First-principles data

formula; space group; system; functional; result
Ba₃MoO₆; C2/m; (010) in-plane biaxial strain of -1%; r2SCAN; "lowest optical phonon frequency at Γ (imaginary shown as negative) 52.95 cm⁻¹; direction-averaged optical dielectric constant 4.486; n_avg (long-wavelength limit, mean over directions) 2.118"
Mo₃Au₂; I4/mmm; -; PBEsol+DMFT; "largest persistent d-electron local moment in the paramagnet 0.120 μB; max. instantaneous d moment 1.787 μB; mass enhancement m*/m 1.115"
LaSbS2Br2; P21/c; S on Br's site, site 4e at 0.42 0.12 0.37, in the growth that favours it most; r2SCAN+rVV10 with HSE06 band edges; "formation energy in the +1 charge state with the Fermi level at the valence band maximum -0.12 eV; formation energy in the -1 charge state with the Fermi level at the valence band maximum 2.03 eV"
CH on MoSi2N4; -; -; r2SCAN+rVV10 with HSE06 band edges; conduction band offset E_c(CH) − E_c(MoSi₂N₄) 2.56 eV